Computed values

| Formula | Symmetry | Theory | Result |
|---|---|---|---|
| YScIn2N4 | No. 99 | PET-OMAD-S (machine-learned potential) | volume of the conventional unit cell (Z = 1) 101.6 Å³ |
| AgZnF4 | No. 14 | r2SCAN meta-GGA | volume of the conventional unit cell 310.6 Å³; number of atoms in the cell 24 |
| Sc2HfAlC | P4/mmm | PET-OMat-S (machine-learned potential) | volume of the conventional unit cell 90.10 Å³; number of atoms in the cell 5 |
| In3SbS2 | No. 71 | r2SCAN meta-GGA | volume of the conventional unit cell (Z = 2) 294.1 Å³ |
| Cd2SSe | Pmc21 | PET-OMat-S+D3(BJ) (machine-learned potential) | volume of the conventional unit cell (8 atoms) 215.4 Å³ |
| Ta2Nb4CN2 | No. 5 | GGA-PBE | volume of the conventional unit cell 246.4 Å³; number of formula units Z 2; volume per atom 13.69 Å³ |
| Hf2Zr2TiO10 | No. 160 | r2SCAN meta-GGA | volume of the conventional unit cell (hexagonal axes, 45 atoms) 472.8 Å³ |
| CdHg4Se4Te | No. 119 | MACE-MPA-0 (machine-learned potential) | volume of the conventional unit cell (20 atoms) 641.9 Å³ |
| Na8Tl7Ni8CoF48 | No. 149 | HSE06 hybrid DFT | volume of the conventional unit cell (72 atoms) 1018 Å³; volume per atom 14.14 Å³ |
| Cd8Zn2S2Te5Se3 | No. 5 | PET-MAD-S 1.6 (machine-learned potential) | volume of the conventional unit cell 1192 Å³; number of formula units Z 2; volume per atom 29.81 Å³ |
| LaCd | No. 166 | GGA-PBEsol | volume of the conventional unit cell (hexagonal axes) 172.6 Å³; number of atoms in the cell 6 |
| BeZn2STeSe | No. 5 | PET-OMAD-S (machine-learned potential) | volume of the conventional unit cell (Z = 4) 506.7 Å³ |